Calculated properties

r2SCAN run on YMg₃Cu₂ [P6₃/mmc, hexagonal] finished: cell volume V (Z = 2) = 233.4 Å³
PBE run on PdSe₂ [Pa3̄, cubic] finished: unit cell volume (Z = 4) = 246.5 Å³
PBEsol run on LiOsAs₂O₆ [R3, rhombohedral] finished: volume of the unit cell (hexagonal axes) = 392.2 Å³, number of formula units Z = 3, volume per atom = 13.07 Å³
LDA run on MgYPdCu [F4̄3m, cubic] finished: volume of the conventional unit cell = 279.5 Å³, number of atoms in the cell = 16
r2SCAN run on VMo₄Rh₅ [Pmmm, orthorhombic] finished: volume of the unit cell = 142.8 Å³, number of atoms in the cell = 10
r2SCAN run on Mg3TeSe2 [C2/c] finished: unit cell volume (Z = 4) = 539.0 Å³, volume per atom = 22.46 Å³
r2SCAN run on SrCu₂O₄ [I4₁/a, tetragonal] finished: unit-cell volume (Z = 4) = 337.6 Å³
PBEsol run on RuO2 [P42/mnm] finished: unit cell volume (Z = 2) = 61.67 Å³
PBE+D3(BJ) run on Ta₂WMoSe₈ [P3m1, trigonal] finished: conventional cell volume = 247.1 Å³, number of formula units Z = 1
LDA run on CdSn₂Se₂Te [I4/mmm, tetragonal] finished: volume of the conventional unit cell (Z = 2) = 316.9 Å³, volume per atom = 26.41 Å³
PBEsol run on Mo2N [I41/amd] finished: volume of the conventional unit cell (12 atoms) = 141.2 Å³, volume per atom = 11.76 Å³
LDA run on fluorite-type CoSi₂ [Fm3̄m, cubic] finished: unit-cell volume = 147.6 Å³, number of formula units Z = 4
PBEsol run on CsRbK₂Ca₄P₄ [I4mm, tetragonal] finished: unit cell volume = 761.8 Å³, number of formula units Z = 2
PBE run on Li₂ClBr [P4/mmm, tetragonal] finished: cell volume V = 76.15 Å³, number of atoms in the cell = 4
PBEsol run on Zr₅NiSb₃ [P6₃/mcm, hexagonal] finished: unit cell volume (Z = 2) = 360.5 Å³, volume per atom = 20.03 Å³
r2SCAN+U run on Mn₃O₅ [P1̄, triclinic] finished: unit cell volume = 165.4 Å³, number of formula units Z = 2
SevenNet-l3i5 (machine-learned potential) run on La₂Pt₃Si [Pmm2, orthorhombic] finished: volume of the conventional unit cell = 135.5 Å³, number of atoms in the cell = 6
PBEsol run on Al₂SiO₅ [Cmcm, orthorhombic] finished: cell volume (Z = 4) = 297.2 Å³
MS2 run on AgPt₂Zn [I4̄m2, tetragonal] finished: unit cell volume = 119.7 Å³, number of formula units Z = 2
PET-OMAD-S (machine-learned potential) run on GeSi₃O₈ [P4̄, tetragonal] finished: unit cell volume = 183.4 Å³, number of atoms in the cell = 12, volume per atom = 15.28 Å³
r2SCAN run on CoRhSb₄ [Pc, monoclinic] finished: unit cell volume = 253.7 Å³, number of atoms in the cell = 12
r2SCAN+D4 run on AlGeTe₃ [C2/m, monoclinic] finished: cell volume = 603.6 Å³, number of atoms in the cell = 20
r2SCAN+rVV10 run on FeRu₄Si₃ [Im3̄m, cubic] finished: unit cell volume (16 atoms) = 198.1 Å³
r2SCAN run on PbCd₆S₃Se₄ [R3m, rhombohedral] finished: volume of the unit cell (hexagonal axes, 42 atoms) = 952.7 Å³
LDA run on MoHgInF6 [P312] (remark: doubtful: it relaxed to a cell whose proportions differ from the given one's by over 8%) finished: unit-cell volume = 160.3 Å³, number of formula units Z = 1, volume per atom = 17.81 Å³
r2SCAN run on La₂HgGe₂ [P4/mbm, tetragonal] finished: volume of the unit cell (10 atoms) = 263.7 Å³, volume per atom = 26.37 Å³
r2SCAN run on Tl2GeO3 [P21/c] finished: unit-cell volume (24 atoms) = 451.7 Å³
PBEsol run on BaSrMgS₂I₂ [Cmmm, orthorhombic] finished: unit cell volume (Z = 4) = 829.8 Å³
r2SCAN+rVV10 run on Ba2Te3Cl [Cmmm] finished: cell volume = 884.2 Å³, number of formula units Z = 4
r2SCAN run on MgNi₄In₈ [I4/mmm, tetragonal] finished: cell volume = 480.7 Å³, number of formula units Z = 2
HSE06 run on Rb2Sn3O7 [Pnma] finished: conventional cell volume = 710.9 Å³, number of atoms in the cell = 48
r2SCAN run on Na₃Mg₂BiO₆ [C2/m, monoclinic] finished: conventional cell volume = 275.9 Å³, number of atoms in the cell = 24